At the r2SCAN+rVV10 level, Bi(0001) on top of δ-MoN-structured MoN(10−11) shows a work of separation of 1.25 J/m², a contact angle of 0 degrees and a spacing of 2.39 Å.

According to CHGNet 0.3.0 (machine-learned potential), SrVO2 (R-3m) (remark: not the ground state) has an elastic constant C44 of 65.38 GPa, a Poisson's ratio (Hill average) of 0.254, a longitudinal speed of sound in a polycrystal of 5.807 km/s, a transverse speed of sound in a polycrystal of 3.334 km/s and an elastic Debye temperature of 462.1 K.

According to r2SCAN+rVV10, Ba2MgSbAs (Cmc21) has a computed least direct gap of 1.41 eV and a computed band gap with spin-orbit coupling of 1.01 eV.

At the r2SCAN+rVV10 level, a-Si0.31Te0.05Se0.64 (remark: a learned potential made the glass; this method failed its lab check; its conductivities tend to be low) shows a Allen-Feldman thermal conductivity (600 K) of 0.156 W/(m K).

According to r2SCAN, CaBiSc2O6 (R3) has a computed band gap of 0.55 eV.

At the r2SCAN level, Sc2TiSi (P42/n) shows a volume of 19.6 Å³/atom.

At the Meep, on r2SCAN+U level, WO2 (P42/mnm) shows a wire-grid extinction ratio at 365 nm of 1.1 dB and a wire-grid transmittance at 365 nm of 92 %.

According to DD-r2SCANH with spin-orbit coupling, CuIn2PSe2 (I-4m2) has a computed band gap of 0.59 eV.

According to r2SCAN+U, Fe2MoO6 (I41md) has a net magnetic moment of 0.00 μB/atom.

At the r2SCAN+U level, BaFeP2O7 (P21/c) shows a bulk modulus of 65 GPa.

According to r2SCAN+rVV10, amorphous As31Ge17Se29Te23 (remark: a learned potential made the glass; this method failed its lab check; its conductivities tend to be low) has a Allen-Feldman thermal conductivity at 300 K of 0.134 W/(m K) and a thermal diffusivity at 300 K of 0.104 mm²/s.

According to r2SCAN with spin–orbit coupling, CdZn4Se5 (R3m) has a undoped Seebeck coefficient (900 K) of -596 μV/K.

At the r2SCAN level, the Ti6ON (2-1-14) surface (P-31c) shows a work function of 3.37 eV.

According to r2SCAN+rVV10, C4H6AgN3O5 (Pnma) has a mean Bader basin volume (Ag) of 19.1 Å³, a mean Bader basin volume (C) of 6.6 Å³, a mean Bader basin volume (O) of 14.6 Å³, a mean Bader basin volume (N) of 11.1 Å³ and a mean Bader basin volume (H) of 4.6 Å³.

According to r2SCAN, HfPd3In2 (Cmmm) has a mean Bader basin volume (Hf) of 13.0 Å³, a mean Bader basin volume (Pd) of 19.5 Å³ and a mean Bader basin volume (In) of 17.6 Å³.

At the r2SCAN+U level, Y2BiFeO7 (Imma) shows a volume of 12.8 Å³/atom.